First-principles data

With DFT (PBEsol), we obtain for ScTaO4 (space group P2_1) a volume of the unit cell (Z = 2) of 129.7 Å³. Calculations on Sc2BiS (space group R-3m) with SevenNet-l3i5 (machine-learned potential) yield a cell volume V (hexagonal axes, Z = 3) of 267.7 Å³ and a volume per atom of 22.30 Å³. With r2SCAN+SOC, we obtain for NaCl-type ZnSe a unit cell volume (8 atoms) of 150.2 Å³. Calculations on Au2V2F15 (space group C2/m) with r2SCAN+U yield a conventional cell volume of 651.7 Å³ and a number of formula units Z of 2.